Calculated properties

Sc2CCl2 in R-3m, rhombohedral
functional: r²SCAN+rVV10
conventional cell volume (hexagonal axes, 15 atoms): 269.8 Å³

Ga4SeS3 in Pm, monoclinic
functional: rev-vdW-DF2
unit cell volume: 181.4 Å³
number of formula units Z: 1
volume per atom: 22.67 Å³

Mg24Ni7PdO32 in Pm-3m
functional: r²SCAN+U
conventional cell volume (Z = 1): 596.5 Å³

RuSn2 in I4/mcm
functional: DFT (PBEsol)
cell volume (Z = 4): 230.8 Å³

LiCrTi2N4 in Imma, orthorhombic
functional: r2SCAN meta-GGA
volume of the conventional unit cell (Z = 4): 290.9 Å³

zinc-blende CoN
functional: HSE06 hybrid DFT
conventional cell volume (Z = 4): 73.84 Å³

CsMgZnBO3Br2 in R3, rhombohedral
functional: HSE06 hybrid DFT
volume of the unit cell (hexagonal axes, Z = 3): 685.6 Å³

rock-salt GeC in Fm-3m
functional: MACE-MPA-0 (machine-learned potential)
unit cell volume (8 atoms): 88.36 Å³

MnFe3Co2 in Pm, monoclinic
functional: r2SCAN meta-GGA
unit cell volume (Z = 1): 70.87 Å³

Al5P3As2 in R3m, rhombohedral
functional: GFN1-xTB (tight binding)
cell volume (hexagonal axes): 644.7 Å³
number of atoms in the cell: 30

AlB2-type ThSi2
functional: PET-OMat (a learned potential that was trained on PBE), at its own relaxed structure and not DFT's
cell volume V (Z = 1): 61.47 Å³

Bi2Al2Te3S3 in Pm, monoclinic
functional: rVV10
volume of the conventional unit cell: 277.0 Å³
number of formula units Z: 1
volume per atom: 27.70 Å³